rhombohedral tripotassium tetracyanocuprate (R3c) by r²SCAN → electric field gradient V_zz at K 1.36 ×10²¹ V/m², electric field gradient asymmetry η at the potassium nucleus 0.82, K quadrupolar coupling magnitude 1.98 MHz, highest-frequency K NQR line 1.10 MHz, electric field gradient V_zz at Cu 0.48 ×10²¹ V/m², electric field gradient asymmetry η at the copper nucleus 0.00
Eu3Ir4Ge4 (I-43m) by r²SCAN → electric field gradient V_zz at Eu -31.9 ×10²¹ V/m², electric field gradient asymmetry η at the europium nucleus 0.00, Eu quadrupolar coupling magnitude 696 MHz, highest-frequency Eu NQR line 209 MHz, electric field gradient V_zz at Ge -12.0 ×10²¹ V/m², electric field gradient asymmetry η at the germanium nucleus 0.00
orthorhombic LaHfFe10 (Pmmm) by r²SCAN → electric field gradient V_zz at La -12.4 ×10²¹ V/m², electric field gradient asymmetry η at the lanthanum nucleus 0.45, La quadrupolar coupling magnitude 62.0 MHz, highest-frequency La NQR line 13.0 MHz, electric field gradient V_zz at Hf 24.5 ×10²¹ V/m², electric field gradient asymmetry η at the hafnium nucleus 0.17
orthorhombic CsNdZnTe3 (Cmcm) by r2SCAN+rVV10 → electric field gradient V_zz at Cs 2.46 ×10²¹ V/m², electric field gradient asymmetry η at the cesium nucleus 0.66, Cs quadrupolar coupling magnitude 0.204 MHz, highest-frequency Cs NQR line 0.042 MHz, electric field gradient V_zz at Zn -3.02 ×10²¹ V/m², electric field gradient asymmetry η at the zinc nucleus 0.47
elpasolite Cs2NaScF6 (Fm-3m) by r²SCAN → electric field gradient V_zz at Cs 0.00 ×10²¹ V/m², electric field gradient V_zz at Na 0.00 ×10²¹ V/m², electric field gradient V_zz at Sc 0.00 ×10²¹ V/m², electric field gradient V_zz at F 2.94 ×10²¹ V/m², electric field gradient asymmetry η at the fluorine nucleus 0.00
orthorhombic Y3Ni4Ge4 (Immm) by r²SCAN → electric field gradient V_zz at Ni -3.31 ×10²¹ V/m², electric field gradient asymmetry η at the nickel nucleus 0.41, Ni quadrupolar coupling magnitude 13.0 MHz, highest-frequency Ni NQR line 6.67 MHz
monoclinic V2Ni3Pt4 (C2/m) by r²SCAN → electric field gradient V_zz at V 1.67 ×10²¹ V/m², electric field gradient asymmetry η at the vanadium nucleus 0.35, V quadrupolar coupling magnitude 2.10 MHz, highest-frequency V NQR line 0.443 MHz
orthorhombic Ta2VRu3 (Cmmm) by r²SCAN → electric field gradient V_zz at Ta 6.32 ×10²¹ V/m², electric field gradient asymmetry η at the tantalum nucleus 0.12, Ta quadrupolar coupling magnitude 484 MHz, highest-frequency Ta NQR line 104 MHz, electric field gradient V_zz at V -0.76 ×10²¹ V/m², electric field gradient asymmetry η at the vanadium nucleus 0.51
orthorhombic Sc6RhGa5 (Cmmm) by r²SCAN → electric field gradient V_zz at Rh -2.76 ×10²¹ V/m², electric field gradient asymmetry η at the rhodium nucleus 0.45
orthorhombic YZnInS3 (Cmcm) by r²SCAN → electric field gradient V_zz at In 1.28 ×10²¹ V/m², electric field gradient asymmetry η at the indium nucleus 0.10, In quadrupolar coupling magnitude 24.0 MHz, highest-frequency In NQR line 3.99 MHz
ScIr5 (Cmmm) by r²SCAN → electric field gradient V_zz at Sc 0.35 ×10²¹ V/m², electric field gradient asymmetry η at the scandium nucleus 0.47, Sc quadrupolar coupling magnitude 1.89 MHz, highest-frequency Sc NQR line 0.395 MHz
rhombohedral AgNbBr6 (R-3) by r2SCAN+rVV10 → electric field gradient V_zz at Ag -0.41 ×10²¹ V/m², electric field gradient asymmetry η at the silver nucleus 0.00, electric field gradient V_zz at Nb 0.53 ×10²¹ V/m², electric field gradient asymmetry η at the niobium nucleus 0.00, Nb quadrupolar coupling magnitude 4.10 MHz, highest-frequency Nb NQR line 0.684 MHz
rhombohedral Pb3Nb4O13 (R3m) by r²SCAN → electric field gradient V_zz at Pb -52.3 ×10²¹ V/m², electric field gradient asymmetry η at the lead nucleus 0.30
orthorhombic Ce3CrN6 (Cmc2_1) by r²SCAN → electric field gradient V_zz at Cr -5.10 ×10²¹ V/m², electric field gradient asymmetry η at the chromium nucleus 0.35, Cr quadrupolar coupling magnitude 18.5 MHz, highest-frequency Cr NQR line 9.44 MHz
tetragonal AgBiF4 (I4_1/amd) by r²SCAN → electric field gradient V_zz at F 3.63 ×10²¹ V/m², electric field gradient asymmetry η at the fluorine nucleus 0.58
Rb2Sc2Bi2S (I4/mmm) by r2SCAN+rVV10 → electric field gradient V_zz at S -0.94 ×10²¹ V/m², electric field gradient asymmetry η at the sulfur nucleus 0.00, S quadrupolar coupling magnitude 1.58 MHz, highest-frequency S NQR line 0.792 MHz